- titanium aluminum carbide 312 MAX phase(101̄0), TiAl termination above TiC and, on the other side, TiC termination above TiC: r²SCAN average surface formation energy 3.19 J m-2, mean surface stress (fxx + fyy)/2 (tension positive) 0.5 N/m
- trigonal Al₈YLa₃(0001) (P3m1, #156), a half-occupied layer of Al termination above La and, on the other side, a half-occupied layer of Al termination above La and 3 Al: r²SCAN average surface formation energy 1.04 J m-2, mean surface stress (fxx + fyy)/2 (tension positive) 1.6 N/m
- monoclinic Cu₃AsSe₂S₂(001) (C2, #5), Cu termination above Se and, on the other side, Se termination above Cu: r²SCAN average surface formation energy 0.43 J m-2, mean surface stress (fxx + fyy)/2 (tension positive) 0.0 N/m
- tetragonal Pd₆CrSc(100) (P4/mmm, #123), ScCrPd₂ termination above 4 Pd and, on the other side, 4 Pd termination above ScCrPd₂: r²SCAN average surface formation energy 1.74 J m-2, mean surface stress (fxx + fyy)/2 (tension positive) 1.7 N/m
- cubic Ir₄Ca₃Si₄(110) (I4̄3m, #217), Ir termination above Si and, on the other side, CaIr₂Si₂ termination above Ir: r²SCAN average surface formation energy 1.53 J m-2, mean surface stress (fxx + fyy)/2 (tension positive) 0.8 N/m
- ErMn4Al8 (I4/mmm), (101) surface, ending in half a plane of Al over Al and Mn2Al2 and, on the other side, ending in half a plane of Al over ErMn2Al2: r²SCAN average surface formation energy 1.65 J m-2, mean surface stress (fxx + fyy)/2 (tension positive) 0.2 N/m
- cubic NiMg₃O₄(310) (Pm3̄m, #221), Mg₂O₂ termination above MgNiO₂ and, on the other side, MgNiO₂ termination above Mg₂O₂: r2SCAN+U average surface formation energy 1.62 J m-2, occupied surface-state level above the bulk VBM 0.58 eV, energy of the lowest unoccupied surface state below the CBM 0.79 eV, mean surface stress (fxx + fyy)/2 (tension positive) 1.9 N/m
- UCr2Al20 (Fd-3m), (111) surface, ending in 3 Al over 3 Al and U and, on the other side, ending in 6 Al over 3 Al: r²SCAN average surface formation energy 1.22 J m-2, mean surface stress (fxx + fyy)/2 (tension positive) 2.3 N/m
- hexagonal Pt₅Pu(0001) (P6/mmm, #191), 3 Pt termination above PuPt₂ and, on the other side, PuPt₂ termination above 3 Pt: r²SCAN average surface formation energy 1.88 J m-2, mean surface stress (fxx + fyy)/2 (tension positive) 2.5 N/m